Calculated properties

Compound; Space group; Case; Method; Remark; Result
CrInMgO4; P4122; for T = 300 K; r2SCAN+U; -; "phonon frequency at which cumulative κ_lat reaches 50% of the total 71 1/cm; phonon frequency at which cumulative κ_lat reaches 90% of the total 195 1/cm"
Y3Si5 on Si(110), with segregated Pt; -; -; r2SCAN meta-GGA; -; γ_int 0.17 J/m²
Fm-3m lithium chloride (100)/Cmc21 disilicon dinitride oxide (110) junction; -; -; r2SCAN+rVV10 with HSE06 band edges; -; "valence band offset of LiCl with respect to Si2N2O -0.932 eV; conduction band offset of LiCl with respect to Si2N2O 0.310 eV"
Hf3Zr2Pt3; P63/mcm; -; r2SCAN meta-GGA; -; "modulus of the hafnium nuclear quadrupole coupling e²Qq/h 1240 MHz; main component Vzz of the EFG tensor at Zr 16.1 ×10²¹ V/m²; (Vxx − Vyy)/Vzz at the Zr site 0.00"
FeNaSe2O8; C2/m; -; HSE06 hybrid DFT; -; "total spin moment ms of the cell 15 μ_B; maximum atom-resolved spin moment 4.189 μ_B"
ZnPSeS2; C2/m; -; r2SCAN+rVV10; -; "main component Vzz of the EFG tensor at Zn -1.28 ×10²¹ V/m²; (Vxx − Vyy)/Vzz at the Zn site 0.94; modulus of the zinc nuclear quadrupole coupling e²Qq/h 3.78 MHz; maximum zinc nuclear quadrupole resonance (NQR) frequency 1.01 MHz; main component Vzz of the EFG tensor at P -0.68 ×10²¹ V/m²; (Vxx − Vyy)/Vzz at the P site 0.12"
Ti2Se3; C2/c; -; r2SCAN meta-GGA; -; minimum Ti–Se interatomic distance 2.52 Å
CaCu5-type Pt5Sr; -; -; r2SCAN meta-GGA; -; "Sr root mean square displacement (1D RMSD) at 298 K 0.098 Å; Pt root mean square displacement (1D RMSD) at 298 K 0.074 Å"
GaZn2Ag2Mg4; P-1; -; r2SCAN meta-GGA; -; "ε″ (interband, 3 eV) 8.7; ε″ (interband, 5 eV) 1.9"
NO2RhF6; P2/m; -; r2SCAN+rVV10; -; "energy above the ground-state hull 0.0 meV per atom; E_coh per atom 3.38 eV per atom; mass density 3.58 g/cm^3"
IrAuSe2; R-3m; -; r2SCAN + spin-orbit coupling; The undoped crystal's own electrons and holes change the coefficient by 10 μV/K or more up to 10¹⁸ per cm³ at 600 K and up to 10¹⁹ at 900 K, and the second set's often at heavier doping and lower temperature too. Those values, of which some even have their sign reversed, hang on the gap, and on giving electrons and holes the same relaxation time. r2SCAN usually makes a gap too narrow. HSE06 gives these bands a gap of 1.40 eV; "Sa (undoped, 600 K) -462 uV/K; Sa (undoped, 900 K) -332 uV/K; intrinsic c-axis thermopower at 600 K -284 uV/K; intrinsic c-axis thermopower at 900 K -219 uV/K"
La2O2(CO3); Cmcm; -; r2SCAN meta-GGA; -; r2SCAN gap without SOC 4.31 eV
PuYNBr3; C2/m; -; r2SCAN+rVV10; -; Pu spin moment magnitude (with SOC) 4.16 μ_B
GaN (gallium mononitride); -; complex of a tin atom occupying a gallium lattice site and a magnesium atom occupying a gallium lattice site; r2SCAN meta-GGA; -; E(d = 4.5 Å) − E(nearest pair) for q = 0 (lowest found) 0.14 eV
Ba2MnV2O8(OH); P21/m; (10-1) surface, ending in BaO2 over 2 V; r2SCAN+U; -; specific surface energy 0.83 J/m²
TaLiO2; P63/mmc; -; r2SCAN+rVV10; -; K0 181 GPa